{"formula": "CsZr2V3O12", "sg": "R-3c", "case": "temperature: 800", "xc": "PET-OMAD corrected by PBEsol, by classical dynamics at 300 K", "linear thermal expansion at 300 K in dynamics under a potential corrected by DFT [10⁻⁶/K]": -2.6}